DFT results

1. tetragonal TaAs (001) on a tetragonal SnO (001) substrate: r²SCAN+rVV10 interfacial dipole 0.10 eV